According to GGA-PBEsol, diindium trisulfide (C2/c, #15) has an energy relative to the C2/m structure of 55.41 meV/atom.